First-principles data

[DFT (r2SCAN)] Li4Ba in P63/mmc: V_zz(Ba) = -3.07 ×10²¹ V/m², asymmetry parameter η of the Ba EFG tensor = 0.14, magnitude of C_Q(Ba) = 17.5 MHz, maximum barium nuclear quadrupole resonance (NQR) frequency = 8.79 MHz
[DFT (r2SCAN)] Ca4In3Si in Pmm2: V_zz(Si) = 2.32 ×10²¹ V/m², asymmetry parameter η of the Si EFG tensor = 0.83
[r2SCAN+rVV10] C8H18F6O6P2S2 in R-3m: V_zz(P) = 4.72 ×10²¹ V/m², asymmetry parameter η of the P EFG tensor = 0.00, V_zz(O) = 11.8 ×10²¹ V/m², asymmetry parameter η of the O EFG tensor = 0.35, magnitude of C_Q(O) = 7.28 MHz, maximum oxygen nuclear quadrupole resonance (NQR) frequency = 2.13 MHz
[r2SCAN+rVV10] Rb3Mg2NpS6 in C2/m: V_zz(Mg) = 0.22 ×10²¹ V/m², asymmetry parameter η of the Mg EFG tensor = 0.43, magnitude of C_Q(Mg) = 1.08 MHz, maximum magnesium nuclear quadrupole resonance (NQR) frequency = 0.313 MHz
[DFT (r2SCAN)] Mg2ZrPt5 in I4/mmm: V_zz(Mg) = -0.54 ×10²¹ V/m², asymmetry parameter η of the Mg EFG tensor = 0.00, magnitude of C_Q(Mg) = 2.59 MHz, maximum magnesium nuclear quadrupole resonance (NQR) frequency = 0.778 MHz, V_zz(Zr) = -3.65 ×10²¹ V/m², asymmetry parameter η of the Zr EFG tensor = 0.00
[DFT (r2SCAN)] Y2MgZn4Ga3 in P-4m2: V_zz(Y) = 4.66 ×10²¹ V/m², asymmetry parameter η of the Y EFG tensor = 0.67, V_zz(Mg) = -0.90 ×10²¹ V/m², asymmetry parameter η of the Mg EFG tensor = 0.00, magnitude of C_Q(Mg) = 4.35 MHz, maximum magnesium nuclear quadrupole resonance (NQR) frequency = 1.30 MHz
[DFT (r2SCAN)] RbPoO2(OH) in P-1: V_zz(Rb) = 3.59 ×10²¹ V/m², asymmetry parameter η of the Rb EFG tensor = 0.39, magnitude of C_Q(Rb) = 11.6 MHz, maximum rubidium nuclear quadrupole resonance (NQR) frequency = 5.94 MHz, V_zz(Po) = -80.3 ×10²¹ V/m², asymmetry parameter η of the Po EFG tensor = 0.64
[DFT (r2SCAN)] Mg2Ir5AlSi2 in P4/mbm: V_zz(Mg) = 0.96 ×10²¹ V/m², asymmetry parameter η of the Mg EFG tensor = 0.63, magnitude of C_Q(Mg) = 4.62 MHz, maximum magnesium nuclear quadrupole resonance (NQR) frequency = 1.30 MHz, V_zz(Al) = 0.72 ×10²¹ V/m², asymmetry parameter η of the Al EFG tensor = 0.00
[DFT (r2SCAN)] Sc4RhZn3 in P4/mmm: V_zz(Rh) = -2.23 ×10²¹ V/m², asymmetry parameter η of the Rh EFG tensor = 0.00
[r2SCAN+U] Mg14NiCrO16 in P4/mmm: V_zz(Ni) = -12.7 ×10²¹ V/m², asymmetry parameter η of the Ni EFG tensor = 0.00, magnitude of C_Q(Ni) = 49.7 MHz, maximum nickel nuclear quadrupole resonance (NQR) frequency = 24.8 MHz, V_zz(Cr) = -8.24 ×10²¹ V/m², asymmetry parameter η of the Cr EFG tensor = 0.00
[DFT (r2SCAN)] V4ZnGaC2 in P-6m2: V_zz(Zn) = -6.69 ×10²¹ V/m², asymmetry parameter η of the Zn EFG tensor = 0.00, magnitude of C_Q(Zn) = 19.7 MHz, maximum zinc nuclear quadrupole resonance (NQR) frequency = 5.92 MHz, V_zz(Ga) = -13.3 ×10²¹ V/m², asymmetry parameter η of the Ga EFG tensor = 0.00
[DFT (r2SCAN)] LaPdCuAu in R3m: V_zz(La) = -7.96 ×10²¹ V/m², asymmetry parameter η of the La EFG tensor = 0.00, magnitude of C_Q(La) = 39.7 MHz, maximum lanthanum nuclear quadrupole resonance (NQR) frequency = 8.50 MHz, V_zz(Pd) = 8.44 ×10²¹ V/m², asymmetry parameter η of the Pd EFG tensor = 0.00
[DFT (r2SCAN)] YMgO in Cmce: V_zz(Y) = 4.56 ×10²¹ V/m², asymmetry parameter η of the Y EFG tensor = 0.07, V_zz(Mg) = -0.41 ×10²¹ V/m², asymmetry parameter η of the Mg EFG tensor = 0.21, magnitude of C_Q(Mg) = 1.97 MHz, maximum magnesium nuclear quadrupole resonance (NQR) frequency = 0.585 MHz
[r2SCAN+rVV10] Te2S3Cl in P-1: V_zz(Cl) = 10.5 ×10²¹ V/m², asymmetry parameter η of the Cl EFG tensor = 0.65, magnitude of C_Q(Cl) = 20.8 MHz, maximum chlorine nuclear quadrupole resonance (NQR) frequency = 11.1 MHz
[DFT (r2SCAN)] NiCu2Au in I4/mmm: V_zz(Ni) = 0.52 ×10²¹ V/m², asymmetry parameter η of the Ni EFG tensor = 0.00, magnitude of C_Q(Ni) = 2.05 MHz, maximum nickel nuclear quadrupole resonance (NQR) frequency = 1.02 MHz, V_zz(Cu) = -0.93 ×10²¹ V/m², asymmetry parameter η of the Cu EFG tensor = 0.00
[DFT (r2SCAN)] YCo2Sb2 in I4/mmm: V_zz(Y) = -1.67 ×10²¹ V/m², asymmetry parameter η of the Y EFG tensor = 0.00, V_zz(Co) = -3.26 ×10²¹ V/m², asymmetry parameter η of the Co EFG tensor = 0.00, magnitude of C_Q(Co) = 33.2 MHz, maximum cobalt nuclear quadrupole resonance (NQR) frequency = 7.10 MHz
[DFT (r2SCAN)] Y2Pd9Sb3 in C2/c: V_zz(Y) = -1.93 ×10²¹ V/m², asymmetry parameter η of the Y EFG tensor = 0.98
[r2SCAN+rVV10] Pd3As2S8 in P-3m1: V_zz(As) = -12.2 ×10²¹ V/m², asymmetry parameter η of the As EFG tensor = 0.00, magnitude of C_Q(As) = 92.0 MHz, maximum arsenic nuclear quadrupole resonance (NQR) frequency = 46.0 MHz
[r2SCAN+rVV10] Sr2CaSnSe4 in P2/m: V_zz(Ca) = 0.21 ×10²¹ V/m², asymmetry parameter η of the Ca EFG tensor = 0.17, magnitude of C_Q(Ca) = 0.203 MHz, maximum calcium nuclear quadrupole resonance (NQR) frequency = 0.043 MHz, V_zz(Sn) = 0.32 ×10²¹ V/m², asymmetry parameter η of the Sn EFG tensor = 0.44
[DFT (r2SCAN)] Ca6NiAg2 in P2_1/c: V_zz(Ni) = 0.95 ×10²¹ V/m², asymmetry parameter η of the Ni EFG tensor = 0.44, magnitude of C_Q(Ni) = 3.72 MHz, maximum nickel nuclear quadrupole resonance (NQR) frequency = 1.92 MHz, V_zz(Ag) = 3.35 ×10²¹ V/m², asymmetry parameter η of the Ag EFG tensor = 0.58
[r2SCAN+rVV10] Cs2NaGaCl6 in P-3m1: V_zz(Cs) = 4.66 ×10²¹ V/m², asymmetry parameter η of the Cs EFG tensor = 0.00, magnitude of C_Q(Cs) = 0.387 MHz, maximum cesium nuclear quadrupole resonance (NQR) frequency = 0.083 MHz, V_zz(Na) = -0.33 ×10²¹ V/m², asymmetry parameter η of the Na EFG tensor = 0.00
[DFT (r2SCAN)] Ba3PoO6 in P2_1/c: V_zz(Po) = -2.62 ×10²¹ V/m², asymmetry parameter η of the Po EFG tensor = 0.92
[DFT (r2SCAN)] Na4SiS4 in P-421c: V_zz(Na) = -0.83 ×10²¹ V/m², asymmetry parameter η of the Na EFG tensor = 0.47, magnitude of C_Q(Na) = 2.09 MHz, maximum sodium nuclear quadrupole resonance (NQR) frequency = 1.08 MHz, V_zz(Si) = 0.35 ×10²¹ V/m², asymmetry parameter η of the Si EFG tensor = 0.00
[DFT (r2SCAN)] V4CoRu5 in P4/mmm: V_zz(Co) = -0.48 ×10²¹ V/m², asymmetry parameter η of the Co EFG tensor = 0.00, magnitude of C_Q(Co) = 4.90 MHz, maximum cobalt nuclear quadrupole resonance (NQR) frequency = 1.05 MHz
[DFT (r2SCAN)] CaSnB2S6 in R-3: V_zz(Ca) = -1.79 ×10²¹ V/m², asymmetry parameter η of the Ca EFG tensor = 0.00, magnitude of C_Q(Ca) = 1.77 MHz, maximum calcium nuclear quadrupole resonance (NQR) frequency = 0.379 MHz, V_zz(Sn) = -0.078 ×10²¹ V/m², asymmetry parameter η of the Sn EFG tensor = 0.00
[DFT (r2SCAN)] PdZn3 in I4/mmm: V_zz(Pd) = -0.99 ×10²¹ V/m², asymmetry parameter η of the Pd EFG tensor = 0.00, magnitude of C_Q(Pd) = 15.8 MHz, maximum palladium nuclear quadrupole resonance (NQR) frequency = 4.74 MHz
[DFT (r2SCAN)] Mg9InBi2 in P4/mmm: V_zz(In) = -2.78 ×10²¹ V/m², asymmetry parameter η of the In EFG tensor = 0.00, magnitude of C_Q(In) = 51.8 MHz, maximum indium nuclear quadrupole resonance (NQR) frequency = 8.64 MHz, V_zz(Bi) = 2.00 ×10²¹ V/m², asymmetry parameter η of the Bi EFG tensor = 0.00
[DFT (r2SCAN)] Eu2Pd2In in C2/c: V_zz(Eu) = 8.82 ×10²¹ V/m², asymmetry parameter η of the Eu EFG tensor = 0.94, magnitude of C_Q(Eu) = 193 MHz, maximum europium nuclear quadrupole resonance (NQR) frequency = 51.4 MHz, V_zz(Pd) = 10.7 ×10²¹ V/m², asymmetry parameter η of the Pd EFG tensor = 0.57
[r2SCAN+U] In2NpO6 in P4_2/mnm: V_zz(In) = 4.66 ×10²¹ V/m², asymmetry parameter η of the In EFG tensor = 0.04, magnitude of C_Q(In) = 86.9 MHz, maximum indium nuclear quadrupole resonance (NQR) frequency = 14.5 MHz
[DFT (r2SCAN)] Mg5Al in P-62m: V_zz(Al) = -0.20 ×10²¹ V/m², asymmetry parameter η of the Al EFG tensor = 0.00, magnitude of C_Q(Al) = 0.699 MHz, maximum aluminum nuclear quadrupole resonance (NQR) frequency = 0.210 MHz
[DFT (r2SCAN)] Sc3Mn2Co7 in R-3m: V_zz(Mn) = -4.27 ×10²¹ V/m², asymmetry parameter η of the Mn EFG tensor = 0.00, magnitude of C_Q(Mn) = 34.1 MHz, maximum manganese nuclear quadrupole resonance (NQR) frequency = 10.2 MHz
[r2SCAN+U] AgNiCl2F3 in C2/c: V_zz(Ag) = -16.6 ×10²¹ V/m², asymmetry parameter η of the Ag EFG tensor = 0.20, V_zz(Ni) = -5.62 ×10²¹ V/m², asymmetry parameter η of the Ni EFG tensor = 0.89, magnitude of C_Q(Ni) = 22.0 MHz, maximum nickel nuclear quadrupole resonance (NQR) frequency = 12.4 MHz